tetragonal Mo₅Sb₄ (space group I4/m, no. 87); r2SCAN; energy above hull (E_hull) 55 meV per atom; cohesion energy 4.20 eV/atom; density of states at the Fermi level 0.56 per eV per atom; bare electronic specific heat coefficient γ 11.97 mJ/(mol K²); theoretical density 9.01 g cm⁻³; formation energy with SOC 0.058 eV/atom
monoclinic Cu₂NiSnO₄ (space group P2/m, no. 10); r2SCAN+U; CV at 50 K 32.8 J/(mol K); CV at 100 K 71.2 J/(mol K); CV at 200 K 126.4 J/(mol K); CV at 298 K 156.0 J/(mol K); CV at 600 K 186.4 J/(mol K); CV at 1000 K 194.4 J/(mol K)